Simulation summary

B2SeS (P3m1) by rev-vdW-DF2 => unit cell volume 120.2 Å³, number of formula units Z 2, volume per atom 15.02 Å³